Calculated properties

crystal  space group  theory  hole effective mass mh* at 13° to the [11̄0] axis [m_0]  hole effective mass at 19° from the c* axis [m_0]
triclinic C₁₈H₁₀Ca₂CuO₁₄  P1̄, no. 2  r²SCAN+rVV10  10  27